First-principles data

At the DFT (r2SCAN) level, Mg on InAs(110) shows an interface energy per unit area of -0.476 J m-2. At the r2SCAN+rVV10 level, RbTl2PaSe4 (P2/m) shows a calculated minimum vertical band gap in the presence of SOC of 0.82 eV. According to r2SCAN shifted to the HSE06 gap, RbCuMnSe2 (No. 119) has a RI (long-wavelength limit) of 2.38, a high-frequency dielectric constant of 5.64, a refractive index at 589 nm of 2.57, a long-wavelength birefringence of 0.155, a birefringence at 589 nm of 0.220 and a direct absorption onset at α = 1 μm⁻¹ of 2.68 eV. At the DFT (r2SCAN) level, ordered NiGa0.8Al0.2 (No. 123) shows an Al 3p electron count per atom (filled states) of 2.4 and an aluminum 3p band centre (filled states only, Fermi level at zero) of -4.67 eV. According to r2SCAN+rVV10, ordered MgSnAs0.5P1.5 (No. 5) has an E above hull of 2 meV/atom, a cohesive energy of 3.44 eV/atom, a ρ_calc of 3.71 g/cm^3 and a SOC-corrected formation energy of -0.401 eV/atom. At the r2SCAN+rVV10 level, Tl3OsBr2Cl6 (No. 12) shows an E above hull of 92 meV/atom, a cohesive energy of 3.05 eV/atom, a ρ_calc of 5.47 g/cm^3 and a SOC-corrected formation energy of -0.800 eV/atom. According to HISS, tetragonal CHN (under 2 GPa pressure) has a calculated E_gap of 8.7 eV. At the DFT (r2SCAN) level, TiTa2Ru (No. 139) shows a g(EF) of 0.62 per eV per atom. According to PBE+D3, rock-salt LiBr (No. 225) has an E_f of -1.6 eV/atom. Measurements on LiBr (Fm-3m) find a formation enthalpy of -83.9 kcal/mol (NaCl type, 298 K). At the r2SCAN+rVV10 level, monolayer HfSe2 on TiSe2 shows an energy per unit area to separate the interface into unrelaxed slabs of 0.250 J m-2, an interface distance d of 3.399 Å, a contact work function of 5.512 eV and a vacuum level with the sheet relative to that without it of -0.067 eV. According to r2SCAN+rVV10, amorphous 81.7TiO2–18.3Bi2O3 (mol%) (remark: a learned potential made the glass) has a harmonic heat capacity at 100 K of 0.178 J g⁻¹ K⁻¹, a harmonic heat capacity at 150 K of 0.267 J g⁻¹ K⁻¹, a harmonic heat capacity at 200 K of 0.336 J g⁻¹ K⁻¹, a harmonic heat capacity at 250 K of 0.388 J g⁻¹ K⁻¹, a harmonic heat capacity at room temperature of 0.425 J g⁻¹ K⁻¹ and a harmonic heat capacity at 400 K of 0.473 J g⁻¹ K⁻¹. At the r2SCAN+rVV10 level, C6H8Cl2O4Pb2 (P21/c) shows a C44 of 19.1 GPa, a C55 of 14.4 GPa, a C66 of 18.7 GPa, a C15 of -8.1 GPa, a C25 of 0.6 GPa and a C35 of -8.5 GPa. At the DFT (r2SCAN) level, Sc4ZnGeC2 (No. 187) shows a germanium 4p band centre (filled states only, Fermi level at zero) of -2.13 eV, a C 2p electron count per atom (filled states) of 3.5 and a carbon 2p band centre (filled states only, Fermi level at zero) of -2.11 eV. At the DFT (r2SCAN) level, Na3AgCl4 (No. 139) shows an avg. Bader vol. (Na) of 9.1 Å³, an avg. Bader vol. (Ag) of 20.0 Å³ and an avg. Bader vol. (Cl) of 31.9 Å³. According to DFT (r2SCAN), ZnGa2Se3S (No. 1) has a bulk modulus of 46 GPa. At the DFT (r2SCAN) level, Mg2InN (P63/mmc) shows an unscreened intraband plasma energy of 4.91 eV, an unscreened plasma energy (minimum over polarisation directions) of 2.08 eV, a lowest plasmon frequency of 8.88 eV, a localized surface plasmon resonance quality factor −ε1/ε2 at 633 nm of 1.9 and an αs (opaque sample) of 33 %.